DFT results

r2SCAN meta-GGA gives InGe14As (space group F-43m) a conventional cell volume of 1526 Å³ and a number of formula units Z of 4.
r2SCAN meta-GGA gives MgH2 (space group Pnma) a conventional cell volume of 97.81 Å³ and a number of formula units Z of 4.
r2SCAN meta-GGA gives zinc cyanamide (space group I-42d) a conventional cell volume (Z = 8) of 417.6 Å³ and a volume per atom of 13.05 Å³.
r2SCAN meta-GGA predicts that YMoB4 (space group Cmmm) has a conventional cell volume of 254.2 Å³ and a number of atoms in the cell of 24.
DFT-LDA predicts that SnGeO2 (space group Cm) has a conventional cell volume of 247.4 Å³ and a number of formula units Z of 4.
r2SCAN meta-GGA gives hafnium titanium nitride (Hf2TiN3) (space group P63mc) a conventional cell volume of 131.2 Å³ and a number of atoms in the cell of 12.
HSE06 hybrid DFT gives Cu2PbGeS2Se2 (space group C2) a conventional cell volume (Z = 2) of 366.3 Å³ and a volume per atom of 22.89 Å³.
HSE06 hybrid DFT gives intermetallic Ir16NiPt (space group C2/m) a conventional cell volume (Z = 2) of 499.9 Å³.
r2SCAN meta-GGA predicts that ordered Hf0.5Ti0.5O2 (space group I41/a) has a conventional cell volume of 254.6 Å³ and a number of atoms in the cell of 24.
r2SCAN meta-GGA gives Ba3CS (space group C2) a conventional cell volume (Z = 16) of 3230 Å³ and a volume per atom of 40.37 Å³.
DFT (PBE) predicts that strontium titanate (space group P4mm) has a conventional cell volume of 61.60 Å³ and a number of formula units Z of 1.
r2SCAN meta-GGA predicts that HfFeIrGa (space group F-43m) has a conventional cell volume of 234.6 Å³ and a number of atoms in the cell of 16.
r2SCAN meta-GGA gives chromium tin sulfide (Cr2SnS4) (space group P2/m) a conventional cell volume (7 atoms) of 142.1 Å³ and a volume per atom of 20.30 Å³.
SevenNet-l3i5+D3(BJ) (machine-learned potential) gives BiAsSb2S2Te4 (space group Cm) a conventional cell volume (Z = 2) of 580.1 Å³.
MACE-MPA-0 (machine-learned potential) predicts that hafnium niobium oxide (Hf3NbO8) (space group P4/mmm) has a conventional cell volume of 129.9 Å³ and a number of atoms in the cell of 12.
r²SCAN+SOC gives zirconium molybdenum nitride (ZrMo2N3) (space group P4/nmm) a conventional cell volume of 128.1 Å³ and a number of formula units Z of 2.